First-principles data

Ba-Mg-Al compound BaMgAl (#139), uniaxial [110] strain of -1% by DFT-PBEsol → volume 30.6 Å³ per atom
hexagonal Mn3Ge by OFR2 → density of states within about 0.2 eV of the Fermi level 0.597 states/eV per atom, spin polarisation near the Fermi level -19.00 %, largest spin moment on one atom 3.190 μB; vs observed: ordered moment 2.4 μB (D0_19, for Mn, 77 K, composition Mn3.4Ge)
Ca-La-Ni-Au compound CaLaNiAu (#38) by DFT-r2SCAN → theoretical band gap with spin-orbit coupling 0.00 eV
Sc-Pd-Au compound Sc2Pd9Au (#123) by DFT-r2SCAN → mean interband ε2 from 800 to 2500 nm 35
Ca-Pt-Cd compound Ca2Pt2Cd (#71) by DFT-r2SCAN → volume 22.3 Å³ per atom
(10-10) lanthanum metaborate surface (#173) by DFT-r2SCAN → surface energy 0.38 J/m²
copper platinum chromium sulfide (CuPt3CrS5) (#44) by r2SCAN+rVV10 → formation energy -0.48 eV per atom
magnesium vanadium oxide (Mg5VO6) (#12) by GW (G0W0@r2SCAN) → theoretical least direct gap 3.93 eV, theoretical band gap with spin-orbit coupling 3.86 eV, quasiparticle weight at valence top 0.77, quasiparticle weight at conduction bottom 0.85
ZnFe(CO3)2 (#148) by r2SCAN+U → density 4.19 g/cm³, energy above competing phases 0 meV/atom
Rb2RuCl2F4 (#12) by r2SCAN+rVV10 → distance to the next valence band of its spin 0.62 eV
potassium lead oxide (K2Pb2O3) (#199), valence-band holes by r2SCAN + SOC → highest power factor over relaxation time (300 K) 2.2 ×10¹⁰ W/(m K² s), highest power factor over relaxation time (600 K) 5.9 ×10¹⁰ W/(m K² s), highest power factor over relaxation time (900 K) 11 ×10¹⁰ W/(m K² s)
Pd-Pt-Cu-In compound PdPtCuIn (#47) by DFT-r2SCAN (remark: metallic, and in good metals electrons carry most of the heat) → bulk over shear modulus 2.62, longitudinal sound speed 4.45 km/s, transverse sound speed 2.24 km/s, mean sound speed 2.51 km/s, Debye temperature 301 K, minimum lattice thermal conductivity 0.81 W/(m K)
barium platinum gold phosphide (Ba3PtAu2P3) (#155) by PET-OMat-S (machine-learned potential) → shear modulus (Hill average) 28.61 GPa, Young's modulus (Hill average) 74.67 GPa, elastic constant C11 112.0 GPa, elastic constant C12 45.77 GPa, elastic constant C13 43.73 GPa, elastic constant C33 87.80 GPa
lithium yttrium neptunium selenide (Li3Y2NpSe6) (#12) by DFT-r2SCAN → energy above hull 7 meV/atom, cohesive energy 4.60 eV/atom, density 5.31 g/cm³, formation energy with spin-orbit coupling -1.871 eV/atom
Sr-Ir-Ga compound SrIrGa5 (#123) by DFT-r2SCAN → permittivity at 633 nm (ε1) -11, permittivity at 633 nm (ε2) 20
Ba-Pt-Au compound Ba4Pt3Au (#25) by DFT-r2SCAN → plasma frequency 3.00 eV, rms Fermi velocity 5.91 ×10⁵ m/s, resistivity times mean free path 34.0 ×10⁻¹⁶ Ω m², lowest plasma frequency 2.39 eV, highest plasma frequency 3.45 eV, resistivity times mean free path along best axis 27.6 ×10⁻¹⁶ Ω m²
Na2LiMnCl6 (P1) by r2SCAN+U → nearest neighbours (Mn–Cl) 2.30 Å, nearest neighbours (Li–Cl) 2.37 Å, nearest neighbours (Na–Cl) 2.71 Å
ScF3 (Pm-3m) by optB88-vdW → isotropic shear modulus 42.2 GPa, isotropic Young's modulus 110 GPa, isotropic Poisson's ratio 0.305, elastic constant C11 246 GPa, elastic constant C12 18.2 GPa, elastic constant C13 18.2 GPa
CrOF (#14) by r2SCAN+U → nearest neighbours (Cr–O) 1.89 Å, nearest neighbours (Cr–F) 2.06 Å
palladium indium fluoride (PdInF5) (#20) by DFT-r2SCAN → largest atomic moment 1.39 μB, magnetisation 0.00 T
Mo-Ni-Rh compound MoNi4Rh (#12) by DFT-r2SCAN → nearest neighbours (Mo–Ni) 2.53 Å, nearest neighbours (Ni–Rh) 2.53 Å
lanthanum scandium gallium nitride (LaScGaN3) (#9), (100) slab by DFT-r2SCAN → surface energy 1.10 J/m²
barium iridium phosphide (BaIr2P2) (#139) by PBEsol + SOC → superconducting temperature at other mu star (0.10) 3.1 K, superconducting temperature at other mu star (0.16) 1.3 K
titanium nickel antimonide (TiNi9Sb2) (#123) by DFT-r2SCAN → theoretical band gap 0.00 eV